Simulation summary

Task: estimate the LDA result for trigonal GePb2Te3 (#164).
Answer: unit cell volume (6 atoms) 178.1 Å³

Q: What does LDA give for hexagonal MoN (#194)?
A: The unit cell volume is 77.21 Å³, the number of atoms in the cell is 8 and the volume per atom is 9.651 Å³.

Task: estimate the r2SCAN result for rhombohedral In3GaO6 (#148).
Answer: unit cell volume (hexagonal axes, 60 atoms) 732.0 Å³ and volume per atom 12.20 Å³

Task: estimate the r2SCAN+rVV10 result for monoclinic La6P2NS3 (#12).
Answer: unit cell volume 598.3 Å³ and number of formula units Z 2